Calculated properties

KHf6N8 (potassium hafnium nitride) (space group P2/m) / r2SCAN meta-GGA / E_form -1.72 eV per atom
MgFeTi4O10 (magnesium iron titanium oxide) (space group Amm2) / r2SCAN+U / second-order elastic constant C44 52.5 GPa / second-order elastic constant C55 71.2 GPa / second-order elastic constant C66 74.8 GPa